Q: What does DFT-r2SCAN give for ZrNiPt2 in I4/mmm?
A: The interband contribution to ε$_{2}$ at 3 eV is 26 and the interband contribution to ε$_{2}$ at 5 eV is 9.8.

Q: What does DFT-r2SCAN give for Sc4MgAl3 in P4/mmm?
A: The interband contribution to ε$_{2}$ at 0.5 eV is 10, the interband contribution to ε$_{2}$ at 0.75 eV is 11, the interband contribution to ε$_{2}$ at 1 eV is 15, the interband contribution to ε$_{2}$ at 1.25 eV is 24, the interband contribution to ε$_{2}$ at 1.5 eV is 35 and the interband contribution to ε$_{2}$ at 2 eV is 26.

Q: What does DFT-r2SCAN give for ScZrNiRu in Pmmm, No. 47?
A: The interband contribution to ε$_{2}$ at 0.5 eV is 46, the interband contribution to ε$_{2}$ at 0.75 eV is 25, the interband contribution to ε$_{2}$ at 1 eV is 23, the interband contribution to ε$_{2}$ at 1.25 eV is 17, the interband contribution to ε$_{2}$ at 1.5 eV is 16 and the interband contribution to ε$_{2}$ at 2 eV is 16.

Q: What does DFT-r2SCAN give for Cu₄TeSeS₂ in No. 82?
A: The interband contribution to ε$_{2}$ at 0.5 eV is 77, the interband contribution to ε$_{2}$ at 0.75 eV is 31, the interband contribution to ε$_{2}$ at 1 eV is 11, the interband contribution to ε$_{2}$ at 1.25 eV is 5.4, the interband contribution to ε$_{2}$ at 1.5 eV is 3.0 and the interband contribution to ε$_{2}$ at 2 eV is 1.4.

Q: What does DFT-r2SCAN give for La2NiGa8 in P4/mmm?
A: The interband contribution to ε$_{2}$ at 0.5 eV is 95, the interband contribution to ε$_{2}$ at 0.75 eV is 59, the interband contribution to ε$_{2}$ at 1 eV is 41, the interband contribution to ε$_{2}$ at 1.25 eV is 40, the interband contribution to ε$_{2}$ at 1.5 eV is 35 and the interband contribution to ε$_{2}$ at 2 eV is 29.

Task: estimate the DFT-r2SCAN result for Ni$_{2}$SbTe in Pbcm, No. 57.
Answer: interband contribution to ε$_{2}$ at 0.5 eV 140, interband contribution to ε$_{2}$ at 0.75 eV 68, interband contribution to ε$_{2}$ at 1 eV 42, interband contribution to ε$_{2}$ at 1.25 eV 28, interband contribution to ε$_{2}$ at 1.5 eV 19 and interband contribution to ε$_{2}$ at 2 eV 12

Q: What does DFT-r2SCAN give for Ag$_{4}$AuZn$_{2}$ in Pbam, No. 55?
A: The interband contribution to ε$_{2}$ at 0.5 eV is 103, the interband contribution to ε$_{2}$ at 0.75 eV is 30, the interband contribution to ε$_{2}$ at 1 eV is 18, the interband contribution to ε$_{2}$ at 1.25 eV is 16, the interband contribution to ε$_{2}$ at 1.5 eV is 23 and the interband contribution to ε$_{2}$ at 2 eV is 11.

Task: estimate the DFT-r2SCAN result for Ir2AuSi4 in R-3m.
Answer: interband contribution to ε$_{2}$ at 0.5 eV 36, interband contribution to ε$_{2}$ at 0.75 eV 28, interband contribution to ε$_{2}$ at 1 eV 18, interband contribution to ε$_{2}$ at 1.25 eV 13, interband contribution to ε$_{2}$ at 1.5 eV 13 and interband contribution to ε$_{2}$ at 2 eV 10